NbCrN2 in P4/mmm
functional: MACE-MPA-0 (machine-learned potential)
cell volume (4 atoms): 40.11 Å³
volume per atom: 10.03 Å³

OH2I2 in P2_1
functional: r²SCAN+D4
cell volume (10 atoms): 234.6 Å³

Rh3Sn in P63/mmc
functional: r2SCAN meta-GGA
cell volume: 120.9 Å³
number of formula units Z: 2

zinc aluminate spinel in Fd-3m
functional: MACE-MPA-0+D3(BJ) (machine-learned potential)
cell volume (Z = 8): 536.7 Å³
volume per atom: 9.583 Å³